Computed values

According to DFT (r2SCAN), the 189Os Mössbauer spectrum of Rb2BaOs2O7 [I4/mmm] has an Os Mössbauer isomer shift with respect to the ¹⁸⁹Ir source of 0.35 mm/s.

At the DFT (r2SCAN) level, the 189Os Mössbauer parameters of orthorhombic osmium diboride shows an Os Mössbauer isomer shift with respect to the ¹⁸⁹Ir source of 0.29 mm/s.

At the DFT (r2SCAN) level, the 189Os Mössbauer spectrum of CaOsO3 [Pnma] shows an Os Mössbauer isomer shift with respect to the ¹⁸⁹Ir source of 1.14 mm/s.

According to DFT (r2SCAN), the 189Os Mössbauer parameters of trigonal AcCaO6Os [P312] has an Os Mössbauer isomer shift with respect to the ¹⁸⁹Ir source of -1.82 mm/s.